PBEsol run on rock-salt yttrium antimonide finished: volume of the unit cell (Z = 4) = 228.6 Å³
r2SCAN run on In₂GeS (I-42d) finished: cell volume = 445.0 Å³, number of formula units Z = 4, volume per atom = 27.81 Å³
HSE06 run on TaNbCu₃In₃ (P4mm) finished: volume of the unit cell (Z = 1) = 137.6 Å³
SevenNet-l3i5 (machine-learned potential) run on Ti₅Al (Cmmm) finished: cell volume (12 atoms) = 204.6 Å³